r2SCAN predicts that Ba4In3Si (Pmm2, #25) has an electrons per atom (filled shells, Si 3p) of 3.7 and a band centre from the Fermi level (filled shells, Si 3p) of -1.40 eV.

r2SCAN gives CrHf2S4 (C2/m, #12) a resistivity times mean free path along worst axis of 70.0 ×10⁻¹⁶ Ω m².

r2SCAN predicts that SrCa5Mg6 (Cmmm, #65) has a volume of 32.3 Å³/atom.

Experimentally, Ca3(O3)(SeO3)3 (tetragonal, I41/a) has a density of 3.93 g/cm³. r2SCAN gives Ca3(O3)(SeO3)3 (P1, #1) a density of 3.28 g/cm³, an energy above competing phases of 256 meV/atom and a cohesive energy of 4.22 eV/atom.